DFT results

## rhombohedral Ti₁₅CrCu₈O₄ (titanium chromium copper oxide) (space group R3̄m)
DFT (r2SCAN) results
magnetic moment: 6.92 μB/formula unit

## LiMgBN2 (space group I-4m2)
r2SCANh results
magnetic moment: 0.00 μB/formula unit

## orthorhombic Co₃Al₂Ge₂ (cobalt aluminum germanide) (space group Immm)
DFT (r2SCAN) results
magnetic moment: 1.28 μB/formula unit

## cubic intermetallic NbV (space group Pm3̄m)
rSCAN results
remark: doubtful; other calculations of this phase find no net moment
magnetic moment: 1.15 μB/formula unit